ordered InP0.2Sb0.8 (R3m, No. 160) by BEEF-vdW -> formation energy from the elements -0.09 eV/atom
Ca2SnAs2 (P4/mbm, No. 127) by r²SCAN+rVV10 -> optical reflectivity R at 450 nm 46 %, optical reflectivity R at 550 nm 39 %, optical reflectivity R at 633 nm 40 %, optical reflectivity R at 650 nm 40 %
Na3Tl3OsO8 (C2/m, No. 12) by r2SCAN meta-GGA -> hole eff. mass (b direction) 1.2 m0, hole effective mass at 3° from the c axis 1.5 m0, effective mass of holes at 3° to the bc-plane normal 35 m0
I4/mmm CaO2(001) on I4/mcm RbN3(001) by r²SCAN+rVV10 -> work of separation per unit area 0.283 J/m², shortest interfacial contact distance 2.58 Å, potential step due to the interface dipole 0.000517 eV
CsEr2Cu3S5 (Cmcm, No. 63) by r2SCAN meta-GGA (remark: 4f levels left out) -> computed band gap 1.75 eV
BaMoO4 (I4_1/amd, No. 141), point defect P_O, 1/32 substitution by DFT (PBEsol) -> total spin magnetic moment of the cell 1 μB, largest local magnetic moment (spin contribution) 0.388 μB
Ba2PdSbO6 (Fm-3m, No. 225) by r2SCAN meta-GGA -> net magnetization 0.00 μB/atom
KLaTe2 (R-3m, No. 166), point defect N_Te by r²SCAN+rVV10 with HSE06 band edges -> transition level ε(+2/+1) measured from the VBM 0.02 eV, transition level ε(+2/+1) measured down from the CBM 2.18 eV, transition level ε(0/−1) measured from the VBM 0.36 eV, transition level ε(0/−1) measured down from the CBM 1.85 eV
ordered Mg0.5Cd0.5S0.75Te0.25 (R3m, No. 160) by DFT (PBEsol) (remark: without LO-TO splitting) -> ω_max(Γ) 372 cm⁻¹
beta-Ga2O3 (C2/m, No. 12), Sn_Ga-Zr_Ga by HSE06 hybrid DFT -> net magnetic moment of the defect with charge +2 0 μB
La5Sn13 (Immm, No. 71) by r2SCAN meta-GGA -> Sn 5p orbital occupancy per atom 2.5, normalized first moment of the occupied Sn 5p projected density of states about E_F -2.26 eV
LiRuF6 (R-3, No. 148), evaluated at temperature T = 300 K by r2SCAN meta-GGA -> median phonon mean free path for heat conduction 7.7 nm, median v_g of heat-carrying phonons 2.0 km s⁻¹, median phonon lifetime (heat-carrying modes) 3.9 ps